Calculated properties

Q: What does CHGNet 0.3.0 (machine-learned potential) give for fluorite-type cobalt disilicide ((110) plane strained biaxially by +3%, remaining dimensions unchanged)?
A: The E$_{strained}$ − E$_{unstrained}$ is 23.91 meV atom⁻¹ and the direction-averaged in-plane stress σ$_{ip}$ (positive for tension) is 8.901 GPa.

Task: estimate the r2SCAN+rVV10 result for tetragonal AgYPd$_2$ in #123.
Answer: cell volume per atom 18.2 Å³ per atom

Q: What does DFT-r2SCAN give for tetragonal BeCdO$_2$ in #122 (at 6 GPa)?
A: The minimum optical phonon frequency ω$_{min}$ at the Γ point (imaginary modes negative) is 125.3 cm⁻¹, the mean high-frequency relative permittivity is 4.223, the direction-averaged n(0) is 2.055 and the birefringence n$_∥$ − n$_⊥$ relative to the optic axis is -0.012.

Task: estimate the DFT-r2SCAN result for tetragonal arsenic pentoxide.
Answer: Raman shift Δν̃ of the most intense peak 563 cm⁻¹, percentage of the total Raman spectral area in the strongest line 33, Raman efficiency of the strongest peak 210 ×10⁻⁹ per cm per sr, Raman scattering efficiency dS/dΩ summed over all modes 650 ×10⁻⁹ per cm per sr and average electronic dielectric constant 3.37

Q: What does PBEsol+SOC give for GdPd2Si2 in I4/mmm (-1.5% uniaxial strain along [001])?
A: The net spin moment is 1.40 Bohr magnetons per atom.

Task: estimate the DFT-r2SCAN result for MgPdPtZn in I-4m2.
Answer: n(Pd 4d) per atom summed over filled states 9.6, occupied Pd 4d band center relative to the Fermi level -3.22 eV, n(Pt 5d) per atom summed over filled states 9.4, occupied Pt 5d band center relative to the Fermi level -3.32 eV, n(Zn 3d) per atom summed over filled states 10 and occupied Zn 3d band center relative to the Fermi level -7.35 eV

Task: estimate the r2SCAN+rVV10 result for triclinic SnPb$_3$Cl$_4$I$_4$ in #1.
Answer: cell volume per atom 35.0 Å³ per atom

Task: estimate the DFT-r2SCAN result for Hf3V2Ge3 in P63/mcm.
Answer: formation energy -0.69 eV atom⁻¹

Q: What does r2SCAN+rVV10 give for tetragonal Sr$_8$Sb$_5$S in #82 (remark: metallic, and in good metals electrons carry most of the heat)?
A: The B/G is 1.97, the v$_l$ is 3.55 km/s, the S-wave velocity V$_S$ is 1.96 km/s, the average sound velocity is 2.18 km/s, the Θ$_D$ is 200 K and the κ$_L$,min is 0.40 W m-1 K-1.

Q: What does MACE-MPA-0 (machine-learned potential) give for monoclinic CdSnAsSb in #9 (-2% [001] uniaxial strain)?
A: The cell volume per atom is 32.3 Å³ per atom.

Task: estimate the r2SCAN+U result for monoclinic Ce$_2$Br$_3$Cl$_2$ in #12.
Answer: energy above the convex hull 8 meV atom⁻¹ and volumetric mass density 4.58 g/cm3

Task: estimate the DFT-r2SCAN result for orthorhombic Ti$_5$Si$_2$P$_2$ in #64.
Answer: lightness in the CIE L*a*b* color space 73, redness (a*) 3, CIE b* 1 and CIELAB chroma C* 3

Task: estimate the r2SCAN+U and HSE06 result for monoclinic MnPtSbO$_6$ in #7.
Answer: maximum TSM electromechanical coupling k² 2.5 %, max. e31,f (clamped film) 0.67 C/m² and energy-harvesting figure of merit FOM_max 4.3 GPa

Q: What does DFT-r2SCAN give for orthorhombic BaNiGe$_3$ in #63?
A: The formation energy is -0.44 eV atom⁻¹.

Q: What does r2SCAN+U give for SmTiO3 in Pnma?
A: The B/G is 2.56, the v$_l$ is 6.49 km/s, the S-wave velocity V$_S$ is 3.29 km/s, the average sound velocity is 3.68 km/s, the Θ$_D$ is 478 K and the κ$_L$,min is 1.4 W m-1 K-1.

Q: What does DFT-r2SCAN give for the (111) surface of LiCuF4 in I4/mcm?
A: The surface energy is 0.29 J/m^2.

Task: estimate the PBEsol with the coupling to phonons result for LaZn2 in Imma.
Answer: Sommerfeld constant γ 11.22 mJ/(mol K²)

Q: What does DFT-r2SCAN give for orthorhombic Nb$_4$VB$_6$ in #65?
A: The bare Drude plasma energy is 4.54 eV, the lowest principal unscreened plasma frequency is 4.16 eV, the lowest bulk plasmon energy is 22.85 eV, the percentage of solar radiation absorbed by an opaque slab is 42 %, the daylight transmittance of a 10 nm film is 23 % and the bandwidth of hyperbolic dispersion is 0.00 eV.

Task: estimate the DFT-r2SCAN result for MgAl6O10 in Cm (remark: signs depend on the cell's orientation).
Answer: piezoelectric strain coefficient d$_{31}$ 0.0 pC/N, piezoelectric strain coefficient d$_{32}$ 0.0 pC/N, piezoelectric strain coefficient d$_{33}$ -0.2 pC/N and piezoelectric strain coefficient d$_{35}$ -0.2 pC/N

Task: estimate the DFT-r2SCAN result for monoclinic Ti$_6$C$_5$ in #12.
Answer: real part of the dielectric constant at a wavelength of 633 nm 9.2 and ε″(633 nm) 19

Task: estimate the r2SCAN+rVV10 result for triclinic C$_{20}$H$_{28}$N$_4$NiO$_{14}$ in #2.
Answer: elastic stiffness C24 2.3 GPa, elastic stiffness C25 -7.7 GPa, elastic stiffness C26 24.6 GPa, elastic stiffness C34 2.0 GPa, elastic stiffness C35 -8.4 GPa and elastic stiffness C36 -1.2 GPa

Q: What does DFT-r2SCAN give for SrCu3Zn2 in Cmcm?
A: The n(Cu 3d) per atom summed over filled states is 9.8, the occupied Cu 3d band center relative to the Fermi level is -3.07 eV, the n(Zn 3d) per atom summed over filled states is 10 and the occupied Zn 3d band center relative to the Fermi level is -7.51 eV.

Q: What does DFT-PBEsol give for tetragonal Hf$_4$Mn$_2$Ir$_4$NiPtAl$_4$ in #121?
A: The formation energy is -0.78 eV atom⁻¹.

Q: What does r2SCAN+rVV10 give for I-42m V3S(100) on Fddd BaAu2P4(001)?
A: The minimum atom–atom distance between film and substrate is 2.27 angstrom.

Task: estimate the DFT-r2SCAN result for Pd₂SnTm in Fm-3m, No. 225.
Answer: lightness in the CIE L*a*b* color space 80, redness (a*) -8, CIE b* 27 and CIELAB chroma C* 28

Task: estimate the OFR2 result for Cd2HgZnS4 in Pmm2 (remark: doubtful).
Answer: hole eff. mass (directional harmonic avg.) 0.291 m_e

Q: What does r2SCAN + spin-orbit coupling give for electrons in cubic Al$_8$SbAs$_7$ in #216?
A: The S (900 K, doping 1e+18 cm⁻³) is -508 μV/K, the S (900 K, doping 1e+19 cm⁻³) is -316 μV/K and the S (900 K, doping 1e+20 cm⁻³) is -168 μV/K.

Q: What does r2SCAN + spin-orbit coupling give for KAlTe2 in C2/c?
A: The SOC-induced valence-band spin splitting is 0.00 meV, the linear spin-splitting coefficient for holes is 0.00 eV Å, the conduction-band spin splitting is 0.00 meV and the spin-splitting coefficient α$_{CB}$ is 0.00 eV Å.

Q: What does DFT-r2SCAN give for tetragonal Y$_2$ZrAlN in #123?
A: The ρ × λ (worst axis) is 17.0 ×10⁻¹⁶ Ω m².

Task: estimate the r2SCAN+U result for rhombohedral Ce$_3$UO$_8$ in #166.
Answer: n(Ce 5d) per atom summed over filled states 1.3, occupied Ce 5d band center relative to the Fermi level -4.67 eV, n(Ce 4f) per atom summed over filled states 0.9, occupied Ce 4f band center relative to the Fermi level -2.13 eV, n(U 6d) per atom summed over filled states 1.5 and occupied U 6d band center relative to the Fermi level -5.47 eV

Q: What does DFT-r2SCAN give for BaRh2B2 in I4/mmm?
A: The mean imaginary part of the interband dielectric function from 800 to 2500 nm is 13.

Q: What does DFT-HSE06 give for a carbon substitutional on phosphorus ($\mathrm{C_{P}}$) in tetragonal Mg$_2$SnSiP$_4$ in #82?
A: The (0/1−) level relative to the valence band maximum is 0.43 eV and the (0/1−) level's depth below the conduction band minimum is 1.91 eV.